Calculated properties

Formula  Symmetry  Theory  Electronic specific heat coefficient C_el/T [mJ/(mol K²)]
Cr6PdPtN2  #225  PBEsol+DMFT  72.55